Computed values

Y3SiTe2 in Immm was studied in r2SCAN+rVV10, where its ⟨V_Bader⟩(Y) equals 16.7 Å3, its ⟨V_Bader⟩(Si) equals 36.5 Å3 and its ⟨V_Bader⟩(Te) equals 39.9 Å3.
the titanium silicide Ti8Si in P6/mmm was studied in DFT (r2SCAN), where its calculated density equals 4.68 g/cm³, its decomposition energy ΔEd (compound minus competing phases) equals 95 meV atom⁻¹, its cohesive energy per atom equals 4.83 eV per atom and its total density of states (TDOS) at EF equals 0.55 per eV per atom.
the rhodium tin silicide Rh4SnSi3 in Pm was studied in DFT (r2SCAN), where its Fermi-level DOS projected onto Rh 4d orbitals (per eV per Rh atom) equals 0.52, its Fermi-level DOS projected onto Sn 5s orbitals (per eV per Sn atom) equals 0.056, its Fermi-level DOS projected onto Sn 5p orbitals (per eV per Sn atom) equals 0.31 and its Fermi-level DOS projected onto Si 3p orbitals (per eV per Si atom) equals 0.25.
a Sn/InAs(110) Schottky junction was studied in r2SCAN with HSE06 band edges (remark: this method failed a lab check: a barrier's change between two contacts on one III–V crystal; this method failed a lab check: a barrier's change between two nitrides or other such compounds on Si or Ge), where its n-type SBH equals -0.393 eV and its p-type SBH equals 0.643 eV.